{"compound": "Y3Au on a HfO2 substrate", "method": "r²SCAN with HSE06 band edges", "remark": "a learned potential made the glass; doubtful", "Schottky barrier to the valence band [eV]": 4.64}
{"compound": "Lu3Fe on a HfO2 substrate", "method": "r²SCAN with HSE06 band edges", "remark": "a learned potential made the glass; doubtful", "Schottky barrier to the valence band [eV]": 4.623}
{"compound": "Ti3Ca on a ZrO2 substrate", "method": "r²SCAN with HSE06 band edges", "remark": "a learned potential made the glass; doubtful", "Schottky barrier to the valence band [eV]": 4.38}
{"compound": "crystalline Ru3Cd on a HfO2 substrate, interfacial oxygen 4.5 nm⁻²", "method": "r²SCAN with HSE06 band edges", "remark": "a learned potential made the glass; doubtful", "Schottky barrier to the valence band [eV]": 2.863}